Simulation summary

ThMnNiGe2 [P42/mmc] was studied in r²SCAN, where its mass density equals 9.19 g cm⁻³, its cohesive energy equals 4.94 eV per atom and its electronic DOS g(E_F) equals 0.535 per eV per atom. simple cubic elemental tin was studied in r²SCAN, where its mass density equals 6.91 g cm⁻³, its cohesive energy equals 3.12 eV per atom and its electronic DOS g(E_F) equals 0.545 per eV per atom. Experimentally, Sn (I41/amd) has a cohesive energy of 301.7 kJ/mol, or 3.127 eV per atom. Experimentally, Sn (white tin, I41/amd) has a density of 7.3 g/cm³ (293 K). Within r²SCAN, LaRu2Ga2 [I4/mmm] is found to have a mass density of 8.48 g cm⁻³, an energy relative to competing phases of 33 meV/atom, a cohesive energy of 4.92 eV per atom and an electronic DOS g(E_F) of 0.68 per eV per atom. Tl2DyCuSe3 [R3m] was studied in r²SCAN, where its mass density equals 7.73 g cm⁻³ and its energy relative to competing phases equals 7 meV/atom. Re2OsRh2Al4 [I4/mmm] was studied in r²SCAN, where its mass density equals 11.87 g cm⁻³, its cohesive energy equals 6.11 eV per atom and its electronic DOS g(E_F) equals 0.31 per eV per atom. Within GGA-PBE, MnCuP [Pnma] is found to have a mass density of 6.51 g cm⁻³, an energy relative to competing phases of 202 meV/atom, a cohesive energy of 3.85 eV per atom and an electronic DOS g(E_F) of 0.11 per eV per atom. Within r²SCAN, KLiO [Cmce] is found to have a mass density of 2.36 g cm⁻³, an energy relative to competing phases of 8 meV/atom and a cohesive energy of 3.32 eV per atom. LiBaBe3F9 [R3] was studied in r²SCAN, where its mass density equals 2.99 g cm⁻³ and its cohesive energy equals 5.24 eV per atom. wurtzite CdS [P63mc] was studied in GGA-PBEsol, where its mass density equals 4.832 g cm⁻³, its mean nearest-neighbour (NN) spacing equals 2.525 angstrom, its lattice parameter a equals 4.130 angstrom, its length of lattice vector c equals 6.721 angstrom and its average S-site bond length (4 nearest neighbors) equals 2.526 angstrom. Experimentally, CdS (P63mc) has a density of 4.82 g/cm³ (300 K) and a = 4.135 Å (300 K). Fr2Ac3SbPo4 [R-3m] was studied in r2SCAN+rVV10, where its mass density equals 7.40 g cm⁻³ and its energy relative to competing phases equals 3 meV/atom. KBiP2O7 [P1] was studied in r²SCAN, where its mass density equals 4.14 g cm⁻³, its energy relative to competing phases equals 25 meV/atom and its cohesive energy equals 4.94 eV per atom. Co2MnFe2TiO8 [C2/m] was studied in r2SCAN+U, where its mass density equals 4.95 g cm⁻³ and its energy relative to competing phases equals 41 meV/atom. TiBeC [P4/nmm] was studied in GGA-PBE, where its mass density equals 4.40 g cm⁻³, its energy relative to competing phases equals 196 meV/atom, its cohesive energy equals 6.01 eV per atom and its electronic DOS g(E_F) equals 0.24 per eV per atom. Within r2SCAN+rVV10, ZrOCl2 [P63/mmc] is found to have a mass density of 3.97 g cm⁻³, an energy relative to competing phases of 90 meV/atom and a cohesive energy of 5.55 eV per atom. Within r²SCAN, NdAgTi2O6 [R32] is found to have a mass density of 6.41 g cm⁻³ and an energy relative to competing phases of 57 meV/atom. Within GGA-PBE, SrBiF5 [P63/mmc] is found to have a mass density of 6.24 g cm⁻³, an energy relative to competing phases of 78 meV/atom and a cohesive energy of 4.41 eV per atom.